{"compound": "Er1 Ge1 I2 Tm1", "space_group": "R3m", "method": "r2SCAN+rVV10", "remark": "4f levels left out", "exfoliation energy [meV Å⁻²]": 14.4, "exfoliation energy [meV/atom]": 43, "electrostatic potential step across the monolayer [eV]": 0.02, "layer thickness between outermost atomic planes [Å]": 7.00}
{"compound": "Ba4 In1 O1", "space_group": "Cmcm", "method": "r2SCAN+rVV10", "exfoliation energy [meV Å⁻²]": 44.9, "exfoliation energy [meV/atom]": 162, "monolayer density of states at the Fermi level [per eV per atom]": 0.20, "energy overlap between the valence and conduction bands of a single layer [eV]": 0.14, "monolayer work function [eV]": 2.24}